Calculated properties

* Lu3CuO6 [P-1]: r2SCAN+U free path beyond which half of the heat is carried at 300 K by the Boltzmann equation in r2SCAN+U 102.3 nm, mean lattice thermal conductivity with one isotope of each element at 300 K by the Boltzmann equation in r2SCAN+U 7.67 W/(m K), share of the heat-carrying phonons' scattering that is by four-phonon collisions at 300 K by the Boltzmann equation in r2SCAN+U 6.0 %
* MoBO3 [P6322]: r2SCAN+U free path beyond which half of the heat is carried at 300 K by the Boltzmann equation in r2SCAN+U 74.6 nm, share of the heat-carrying phonons' scattering that is by four-phonon collisions at 300 K by the Boltzmann equation in r2SCAN+U 3.2 %
* Mn3WO6 [R-3]: r2SCAN+U free path beyond which half of the heat is carried at 300 K by the Boltzmann equation in r2SCAN+U 15.6 nm, share of the heat-carrying phonons' scattering that is by four-phonon collisions at 300 K by the Boltzmann equation in r2SCAN+U 10.7 %